* non-crystalline SnO2–ZnO (68 mol% SnO2, 32 mol% ZnO): r²SCAN+rVV10 (remark: a learned potential made the glass) density 6.303 g/cm³, Young's modulus 118.266 GPa, mean coordination of the cations 5.373, mean bond length 2.049 Å, formation energy -1.705 eV/atom
* non-crystalline (In2O3)0.22(ZnO)0.439(GeO2)0.341: r²SCAN+rVV10 (remark: a learned potential made the glass) density 5.78 g/cm³
* SrMgSi2O6 in C2/c, No. 15: r2SCAN density 3.25 g/cm³
* Rh4GeSb3 in Pm: r2SCAN density 9.91 g/cm³, energy above competing phases 11 meV/atom, cohesive energy 4.67 eV/atom, states at Fermi level 0.39 per eV per atom
* La2SiO4 in P-1, No. 2: r2SCAN density 5.35 g/cm³, energy above competing phases 55 meV/atom
* Sc4TiN5 in C2/m, No. 12: r2SCAN density 4.54 g/cm³, energy above competing phases 1 meV/atom, cohesive energy 6.61 eV/atom, states at Fermi level 0.16 per eV per atom
* L12 TiCo3: r2SCAN density 8.09 g/cm³, cohesive energy 4.85 eV/atom, states at Fermi level 0.84 per eV per atom
* ScAs3Te6 in R3m, No. 160: r²SCAN+D3(BJ) density 6.060 g/cm³, mean distance to the nearest neighbour 2.850 Å, lattice constant a 4.058 Å, lattice constant c 59.68 Å, mean distance from the Te site to its first shell of neighbours 2.909 Å
* FeCo3B4 in Pm: r2SCAN density 7.46 g/cm³, energy above competing phases 26 meV/atom, cohesive energy 5.68 eV/atom, states at Fermi level 0.28 per eV per atom
* non-crystalline (Al2O3)0.607(Ta2O5)0.262(HfO2)0.131: r²SCAN+rVV10 (remark: a learned potential made the glass) density 5.286 g/cm³, Young's modulus 120.475 GPa, mean coordination of the cations 4.948, mean bond length 1.879 Å, formation energy -3.175 eV/atom
* LiGeSe in C2/c, No. 15: r²SCAN+rVV10 density 4.04 g/cm³, energy above competing phases 69 meV/atom, cohesive energy 3.54 eV/atom, states at Fermi level 0.01 per eV per atom
* V2Te in P4/nmm, No. 129: r²SCAN+rVV10 density 6.93 g/cm³
* zincblende CdTe in F-43m, No. 216, uniaxially strained by -1.6% along [110]: HSE06 density 5.671 g/cm³, mean distance to the nearest neighbour 2.834 Å, shortest distance from Te to its first shell of neighbours 2.834 Å, longest distance from Te to its first shell of neighbours 2.840 Å, mean transverse strain 0.516 %; vs lab value: unstrained CdTe (F-43m): density = 5.85 g/cm³ (300 K)
* Co9B in Cmcm, No. 63: r2SCAN density 8.67 g/cm³, energy above competing phases 42 meV/atom, cohesive energy 4.90 eV/atom, states at Fermi level 0.79 per eV per atom
* amorphous Ge12Ga8Te80: a learned potential density 5.433 g/cm³, number density 28.115 atoms/nm³, mean coordination 2.635
* Sc3Nb2C4 in R-3m, No. 166: r2SCAN density 5.11 g/cm³, energy above competing phases 4 meV/atom, cohesive energy 6.89 eV/atom, states at Fermi level 0.16 per eV per atom